Ag2CdSnTeS2Se in #8 by PET-MAD-S 1.6+D3(BJ) (machine-learned potential) -> unit cell volume 429.5 Å³, number of formula units Z 2, volume per atom 26.85 Å³
NbSn in #139 by GGA-PBEsol -> unit cell volume (8 atoms) 176.4 Å³, volume per atom 22.05 Å³
MnFeCo4Ni4 in #25 by HISS (remark: doubtful: the cell isn't fully relaxed) -> unit cell volume (10 atoms) 124.5 Å³
La2NiRhO6 in #11 by r²SCAN+U -> unit cell volume (Z = 2) 246.6 Å³